Compound, Symmetry, System, Method, Remark, Surface energy per unit area [J/m2]
3C-aluminum nitride, -, (331) surface, r2SCAN+rVV10, may be polar, 3.50
Bi12In3TiO28, P1, (010) surface, r2SCAN meta-GGA, -, 0.63